DFT results

Crystal & Symmetry & Method & Volume [Å3/atom] \\
\hline
TaMnCo & Imma & r2SCAN & 13.4 \\